DFT results

CsKC4Bi3Se (Pm, no. 6) by r²SCAN+rVV10 -> net magnetic moment μ 0.00 μ_B/atom
CaCoGe3 (Cmmm) by r2SCAN -> net magnetic moment μ 0.00 μ_B/atom
Mo7C2 (Cmc21, no. 36) by r2SCAN -> net magnetic moment μ 0.00 μ_B/atom
CoIn6Bi2 (P-62m, no. 189) by r²SCAN+rVV10 -> net magnetic moment μ 0.00 μ_B/atom